{"formula": "amorphous 70.1TiO2·18.2Nb2O5·11.7Ta2O5", "xc": "r²SCAN", "remark": "a learned potential made the glass", "static dielectric constant ε_0": 28.177}
{"formula": "amorphous Si0.82Al0.18O1.319N0.394", "xc": "r²SCAN", "remark": "a learned potential made the glass", "static dielectric constant ε_0": 5.238}
{"formula": "amorphous 58.7Ta2O5·41.3TiO2", "xc": "r²SCAN", "remark": "a learned potential made the glass", "static dielectric constant ε_0": 21.631}
{"formula": "amorphous 36.1In2O3·32.7SiO2·31.3SnO2", "xc": "r²SCAN", "remark": "a learned potential made the glass", "static dielectric constant ε_0": 13.0}
{"formula": "amorphous Ti30Zr28Si26Nb16 oxide", "xc": "r²SCAN", "remark": "a learned potential made the glass", "static dielectric constant ε_0": 16.629}
{"formula": "amorphous Hf0.39La0.31Zr0.3O0.961N0.589", "xc": "r²SCAN", "remark": "a learned potential made the glass", "static dielectric constant ε_0": 25.369}
{"formula": "amorphous 44.3SiO2·19.8Ta2O5·35.9HfO2", "xc": "r²SCAN", "remark": "a learned potential made the glass", "static dielectric constant ε_0": 10.781}
{"formula": "amorphous 32.5In2O3·51.7SnO2·15.9SiO2", "xc": "r²SCAN", "remark": "a learned potential made the glass", "static dielectric constant ε_0": 13.074}
{"formula": "amorphous 56SnO2·32ZnO·12SiO2", "xc": "r²SCAN", "remark": "a learned potential made the glass", "static dielectric constant ε_0": 13.626}
{"formula": "amorphous 65.3Ta2O5·34.7SiO2", "xc": "r²SCAN", "remark": "a learned potential made the glass", "static dielectric constant ε_0": 14.664}
{"formula": "amorphous 42.9La2O3·57.1HfO2", "xc": "r²SCAN", "remark": "a learned potential made the glass", "static dielectric constant ε_0": 22.961}
{"formula": "amorphous 44.9Ta2O5·21.7BaO·18.8ZrO2·14.5GeO2", "xc": "r²SCAN", "remark": "a learned potential made the glass", "static dielectric constant ε_0": 17.502}
{"formula": "amorphous 55SiO2·45GeO2", "xc": "r²SCAN", "remark": "a learned potential made the glass", "static dielectric constant ε_0": 4.435}
{"formula": "amorphous 75.8SiO2·13B2O3·11.2P2O5", "xc": "r²SCAN", "remark": "a learned potential made the glass", "static dielectric constant ε_0": 3.873}
{"formula": "amorphous 70.4HfO2·23.5Al2O3·6.2TiO2", "xc": "r²SCAN", "remark": "a learned potential made the glass", "static dielectric constant ε_0": 14.890}
{"formula": "amorphous Si0.88La0.12O0.353N1.058", "xc": "r²SCAN", "remark": "a learned potential made the glass", "static dielectric constant ε_0": 10.427}
{"formula": "amorphous 71.7HfO2·19.6BaO·8.7Al2O3", "xc": "r²SCAN", "remark": "a learned potential made the glass", "static dielectric constant ε_0": 15.875}
{"formula": "amorphous Ta77Ga14Si9 oxide", "xc": "r²SCAN", "remark": "a learned potential made the glass", "static dielectric constant ε_0": 14.645}
{"formula": "amorphous Sb11Se82S7", "xc": "r2SCAN+rVV10", "remark": "a learned potential made the glass", "static dielectric constant ε_0": 12.9}
{"formula": "amorphous Hf78Ba11Si11 oxide", "xc": "r²SCAN", "remark": "a learned potential made the glass", "static dielectric constant ε_0": 15.973}
{"formula": "amorphous 67.5SiO2·25La2O3·7.5ZrO2", "xc": "r²SCAN", "remark": "a learned potential made the glass", "static dielectric constant ε_0": 13.0}
{"formula": "amorphous 39.5HfO2·18.5Y2O3·33.1ZrO2·8.9Al2O3", "xc": "r²SCAN", "remark": "a learned potential made the glass", "static dielectric constant ε_0": 19.065}
{"formula": "amorphous 59.8HfO2·31.5SrO·8.7Al2O3", "xc": "r²SCAN", "remark": "a learned potential made the glass", "static dielectric constant ε_0": 14.666}
{"formula": "amorphous 22.7Al2O3·45.4SiO2·31.9MgO", "xc": "r²SCAN", "remark": "a learned potential made the glass", "static dielectric constant ε_0": 7.20}